Calculated properties

Li6PO5I in F-43m, +1% biaxial strain in the (001) plane | r²SCAN | mean atomic volume 11.5 Å^3/atom
Ag2 Hg1 S3 Se1 Sn1 in Cm | r²SCAN+rVV10 shifted to the HSE06 gap | refractive index in the long-wavelength limit 2.85 | ε_inf 8.10 | refractive index at 589 nm 2.91 | Δn (long-wavelength limit) 0.057 | double refraction for 589 nm light 0.214 | direct optical absorption onset E_onset at 1 μm⁻¹ 0.85 eV
ZrHgTe2 in R-3m | PET-OMAD-S (machine-learned potential) | minimum optical phonon frequency ω_min at the Γ point (imaginary modes negative) 34.55 cm^-1
F6 K1 Rh1 Tl1 in P312 | r²SCAN | splitting between the top valence band and the next same-spin band 0.08 eV